Calculated properties

Ca5N2S2 (C2/m, #12) by r2SCAN → rms vibrational amplitude of Ca in the a direction at 298 K 0.093 Å, Ca rms displacement from equilibrium along b, ⟨u_b²⟩^(1/2), at 298 K 0.092 Å, rms displacement of Ca along c at 298 K 0.098 Å, rms vibrational amplitude of N in the a direction at 298 K 0.096 Å, N rms displacement from equilibrium along b, ⟨u_b²⟩^(1/2), at 298 K 0.084 Å, rms displacement of N along c at 298 K 0.096 Å
Bi2ScInO6 (R3, #146) by r2SCAN → rms displacement of Bi along c at 298 K 0.083 Å, u_rms,⊥c(Bi, 298 K) 0.089 Å, rms displacement of Sc along c at 298 K 0.080 Å, u_rms,⊥c(Sc, 298 K) 0.074 Å, rms displacement of In along c at 298 K 0.079 Å, u_rms,⊥c(In, 298 K) 0.072 Å
VNiSi (Pnma, #62) by r2SCAN → rms vibrational amplitude of V in the a direction at 298 K 0.061 Å, V rms displacement from equilibrium along b, ⟨u_b²⟩^(1/2), at 298 K 0.070 Å, rms displacement of V along c at 298 K 0.064 Å, rms vibrational amplitude of Ni in the a direction at 298 K 0.063 Å, Ni rms displacement from equilibrium along b, ⟨u_b²⟩^(1/2), at 298 K 0.062 Å, rms displacement of Ni along c at 298 K 0.060 Å
Ca3RuO6 (P2_1/c, #14) by r2SCAN → rms vibrational amplitude of Ca in the a direction at 298 K 0.090 Å, Ca rms displacement from equilibrium along b, ⟨u_b²⟩^(1/2), at 298 K 0.081 Å, rms displacement of Ca along c at 298 K 0.093 Å, rms vibrational amplitude of Ru in the a direction at 298 K 0.062 Å, Ru rms displacement from equilibrium along b, ⟨u_b²⟩^(1/2), at 298 K 0.059 Å, rms displacement of Ru along c at 298 K 0.062 Å